Calculated properties

When the (001) surface of Co3AsO8 (space group C2/m) (ending in half a plane of As over 3 O) is calculated with r²SCAN+U, the specific surface energy is 1.19 J/m².
We ran r2SCAN meta-GGA on CsRaSiO4H (space group P2_1) and found that its zz component of the Cs electric-field-gradient tensor in its principal axis system is -8.93 ×10²¹ V/m², its asymmetry parameter of the electric field gradient at Cs is 0.45, its absolute value of the nuclear quadrupole coupling constant of cesium is 0.740 MHz, its highest-frequency Cs NQR line is 0.155 MHz, its zz component of the Ra electric-field-gradient tensor in its principal axis system is -33.7 ×10²¹ V/m² and its asymmetry parameter of the electric field gradient at Ra is 0.55.
When Mg3Ga4Al4 (space group Immm) is calculated with r2SCAN meta-GGA, the density of states at the Fermi level is 0.31 per eV per atom.
When GeSb2Se4 (space group R3m) is calculated with HSE06 + SOC, the S_undoped(300 K) is 30 uV/K, the S_undoped(600 K) is 32 uV/K and the S_undoped(900 K) is 2 uV/K.
We ran GW (G0W0@r²SCAN) on V3CaO8 (space group C2/m) and found that its calculated bandgap energy is 1.53 eV.
When Li incorporated on the Ga sublattice (LiGa) in GaRh3CaGe (space group P-6m2) (sublattice concentration 1/6) is calculated with HSE06 hybrid DFT, the substitution energy is 1.88 eV.
When ordered Cd0.8Zn0.2Te (space group I-4) is calculated with r2SCAN meta-GGA, the magnetization M is 0.00 μB/atom.
We ran r2SCAN meta-GGA on Ga2AgSc2 (space group P4/mbm) and found that its plasma frequency is 3.62 eV, its Fermi velocity vF (rms) is 3.96 ×10⁵ m/s, its ρ0λ product is 15.7 ×10⁻¹⁶ Ω m², its ħω_p,min is 3.45 eV, its maximum plasma frequency is 3.95 eV and its ρλ product along the best axis is 12.5 ×10⁻¹⁶ Ω m².
We ran r²SCAN+rVV10 on a-AlON (45.2 at.% Al, 29.1 at.% O and 25.8 at.% N) (remark: a learned potential made the glass; this method failed its lab check; its conductivities tend to be low) and found that its κAF(300 K) is 1.57 W m⁻¹ K⁻¹ and its heat diffusivity at 300 K is 0.655 mm²/s.
We ran WC on Ba incorporated on the Ti sublattice (BaTi) in cubic Ti2C (doped with 12.5% barium) and found that its density of states N(E) averaged over approximately EF ± 0.4 eV is 0.737 states/eV per atom.
We ran r2SCAN meta-GGA on Fe2YSi2B (space group P4/mmm) and found that its volume is 13.5 Å³/atom.
We ran r2SCAN meta-GGA on Zr2YbH7 (space group I4mm) and found that its interband ε2 averaged over 800–2500 nm is 27.
When WTiNa2N4 (space group I-4) is calculated with HSE06 hybrid DFT, the volume is 14.8 Å³/atom.
We ran r2SCAN meta-GGA on Rh3Tl2S2 (space group R-3m) and found that its ΔHf is -0.41 eV/atom.
When In2LaO4 (space group Cmcm) is calculated with r2SCAN meta-GGA, the volume is 14.3 Å³/atom.
We ran HSE06 hybrid DFT on the (121) surface of Ba3SiO (space group Imma) (ending in 2 Ba over Ba, from the bulk band edges) (remark: The ionisation energy lies outside the usual range, so it may be wrong) and found that its surface ionization potential is 1.52 eV.
When an ordered Mg0.75Zn0.25O(210) slab (space group P-43m) (top layer a half-occupied layer of Mg, then 2 O, from the bulk band edges) is calculated with r2SCAN meta-GGA, the surface EA is 2.22 eV.
When V5CrGa2 (space group P-4m2) is calculated with r2SCAN meta-GGA, the bulk modulus B0 is 128 GPa.
When CeScSi-type TiTbGe is calculated with r2SCAN meta-GGA, the 4p-projected electron count per Ge site in the occupied bands is 3.3 and the normalized first moment of the occupied Ge 4p projected density of states about EF is -2.34 eV.
When BeAg2GeO4 (space group I-4) is calculated with perturbation theory (r²SCAN), the ion-clamped dielectric constant passed to AMSET is 4.3.
When a CoCs3Br5(101) slab (space group I4/mcm) (top layer a half-occupied layer of Br, then Br and Cs) is calculated with r²SCAN+U+rVV10, the Co magnetic moment (topmost sites, within atomic spheres) is 2.59 μ_B.
We ran r²SCAN with HSE06 band edges on Hf incorporated on the Y sublattice (HfY) in YSrF5 (space group C2/c) and found that its number of singly occupied orbitals in the +1 charge state is 0.00, its number of singly occupied orbitals in the 0 charge state is 1 and its number of singly occupied orbitals in the -1 charge state is 0.00.
We ran r2SCAN meta-GGA on SrAu10Sn (space group Pmmm) and found that its density of states at the Fermi energy including spin-orbit interaction is 0.40 per eV per atom.
When Ga incorporated on the Ni sublattice (GaNi) in AuNiPdMn (space group I-4m2) (sublattice concentration 1/8) is calculated with PBEsol+DMFT, the largest long-lived d-shell local moment in the paramagnetic state is 3.842 μ_B and the maximum equal-time d-shell moment is 3.942 μ_B.
When Sr4SbPO (space group I4mm) is calculated with r²SCAN and r²SCAN+rVV10, the static dielectric constant ε0 is 20.4.
We ran r2SCAN meta-GGA on ZrHfB3 (space group Cmcm) and found that its imaginary part of the dielectric constant due to interband transitions at 0.5 eV is 21, its imaginary part of the dielectric constant due to interband transitions at 0.75 eV is 25, its imaginary part of the dielectric constant due to interband transitions at 1 eV is 28, its imaginary part of the dielectric constant due to interband transitions at 1.25 eV is 23, its imaginary part of the dielectric constant due to interband transitions at 1.5 eV is 19 and its imaginary part of the dielectric constant due to interband transitions at 2 eV is 17.
We ran r²SCAN+rVV10 with HSE06 band edges on PtTeSe on ZrSSe (remark: this method failed a lab check: barrier for holes) and found that its valence band lineup (ZrSSe measured from PtTeSe) is -0.619 eV.
We ran r2SCAN meta-GGA on Pb incorporated on the Bi sublattice (PbBi) in Bi2Na (space group Fd-3m) (sublattice concentration 1/16) (remark: doubtful) and found that its density of states N(E) averaged over approximately EF ± 0.4 eV is 0.259 states/eV per atom.
We ran r²SCAN+rVV10 on Rb2FrH3 (space group P-3m1) and found that its VB1–VB2 splitting is 0.60 eV.
When AgY2S (space group Cmcm) is calculated with r2SCAN meta-GGA, the ħω_p is 3.4 eV, the RMS Fermi speed is 0.45 ×10⁶ m/s, the spin-summed density of states at the Fermi energy is 0.51 per eV per atom, the Eliashberg coupling constant λ is 0.39, the transport EPC parameter is 0.42 and the phonon energy at which the cumulative transport electron-phonon coupling reaches half its total is 13 meV.
When AlB2-type HfB2 (space group P6/mmm) (temperature: 300 K) is calculated with r2SCAN meta-GGA, the median mean free path of heat-carrying phonons is 270 nm, the median speed of heat-carrying phonons is 3.6 km s⁻¹ and the median lifetime of heat-carrying phonons is 78 ps.
When a Chevrel-phase Mo3Se4(10-11) slab (top layer Se, then Se and Mo) is calculated with r2SCAN meta-GGA, the azimuthally averaged tensile surface stress is 0.1 N/m.